{"compound": "AgCuF6Ga", "space_group": "C2/c", "method": "r2SCAN", "S_vib(50 K) [J/(mol K)]": 31.5, "S_vib(100 K) [J/(mol K)]": 82.8, "S_vib(200 K) [J/(mol K)]": 175.5, "S_vib(298 K) [J/(mol K)]": 247.5, "S_vib(600 K) [J/(mol K)]": 391.5, "S_vib(1000 K) [J/(mol K)]": 503.1}